DFT results

r²SCAN predicts that TiAs [P63/mmc] has a unit cell volume of 138.2 Å³, a number of atoms in the cell of 8 and a volume per atom of 17.28 Å³.
r²SCAN gives FePd [P4/nmm] a unit cell volume (4 atoms) of 54.92 Å³ and a volume per atom of 13.73 Å³.
PBEsol gives W₃Nb₃PtAg [Pmmm] a volume of the unit cell (Z = 1) of 130.7 Å³.
GFN1-xTB (tight binding) predicts that Ti₈C₅ [R3̄m] has a cell volume (hexagonal axes, 39 atoms) of 462.4 Å³.
r²SCAN predicts that Nd₂Ti₂O₅Se₂ [I4/mmm] has a cell volume V of 364.8 Å³ and a number of formula units Z of 2.
r²SCAN predicts that Hf₃MnFe₈ [P3m1] has a volume of the conventional unit cell (12 atoms) of 168.4 Å³ and a volume per atom of 14.03 Å³.
r²SCAN predicts that NiPdSn₂ [P2₁/m] has a volume of the conventional unit cell of 141.3 Å³, a number of formula units Z of 2 and a volume per atom of 17.66 Å³.
MACE-MPA-0 (machine-learned potential) predicts that cubic BAs [F4̄3m] has a cell volume V of 111.0 Å³ and a number of atoms in the cell of 8.
LDA predicts that CoNi [P6̄m2] has a volume of the conventional unit cell (Z = 1) of 20.07 Å³ and a volume per atom of 10.04 Å³.
PBEsol gives InTaO₄ [P4̄m2] a conventional cell volume (6 atoms) of 66.91 Å³.
r²SCAN predicts that Li₂PtF₆ [P312] has a unit cell volume of 97.83 Å³ and a number of atoms in the cell of 9.
r²SCAN+D3 predicts that ZnB₁₂O₁₄(OH)₁₀ [P2₁/c] has a unit cell volume (Z = 2) of 821.6 Å³.
r²SCAN predicts that Ti₃W₁₃ [Pm3̄m] has a volume of the conventional unit cell of 252.6 Å³ and a number of formula units Z of 1.
r²SCAN+U gives K2UCl4F2 [P-1] a cell volume V (Z = 1) of 231.7 Å³.
r²SCAN gives MnNi₂PdPt [P2₁/m] a unit cell volume of 132.0 Å³, a number of atoms in the cell of 10 and a volume per atom of 13.20 Å³.
PBE gives TaSiGe2 [P-4m2] a cell volume of 96.12 Å³ and a number of atoms in the cell of 4.
r²SCAN+U gives RbNi2F6 [Fd-3m] a unit cell volume (Z = 8) of 1020 Å³.
PBE gives In₂AlGaO₆ [R3] a conventional cell volume (hexagonal axes) of 330.4 Å³ and a number of formula units Z of 3.
PET-OMat-S (machine-learned potential) gives Si₅C₄Ge [Cm] a cell volume of 250.1 Å³ and a number of formula units Z of 2.
r²SCAN predicts that Hf₂VRh [P4/mmm] has a volume of the unit cell of 71.00 Å³ and a number of formula units Z of 1.
r²SCAN+U gives Fe₄O₃F₅ [Pc] a cell volume V of 269.0 Å³, a number of formula units Z of 2 and a volume per atom of 11.21 Å³.
PBE gives hexagonal close-packed Ta a cell volume of 37.50 Å³ and a number of atoms in the cell of 2.
HSE06 predicts that AgCuZnSiTe₄ [I4̄] has a unit-cell volume (Z = 2) of 455.7 Å³ and a volume per atom of 28.48 Å³.
PET-OMAD-S (machine-learned potential) gives TiRh₂ [Cmmm] a cell volume (12 atoms) of 167.4 Å³.
r²SCAN gives Zr2TiRh3 [Immm] a conventional cell volume (12 atoms) of 203.8 Å³ and a volume per atom of 16.98 Å³.
r²SCAN predicts that Sc5NiTe2 [Pbam] has a conventional cell volume (16 atoms) of 351.5 Å³ and a volume per atom of 21.97 Å³.
r²SCAN+rVV10 predicts that GeSi₃ [R3m] has a unit cell volume (hexagonal axes, 12 atoms) of 247.2 Å³ and a volume per atom of 20.60 Å³.
r²SCAN gives ZrNiSi₂ [P4/nmm] a unit cell volume (Z = 2) of 121.5 Å³.
PET-OMat-S (machine-learned potential) predicts that CoAg2Al2 [I4mm] has a unit cell volume of 150.4 Å³ and a number of formula units Z of 2.
PBEsol gives NiCoSi₂ [P4/mmm] a cell volume V (Z = 1) of 42.60 Å³.
r²SCAN+U predicts that Cu₃VO₅ [P1̄] has a cell volume of 215.3 Å³ and a number of formula units Z of 2.
r²SCAN+rVV10 gives C₁₁H₁₄N₂OS [P1̄] a unit cell volume (58 atoms) of 524.9 Å³.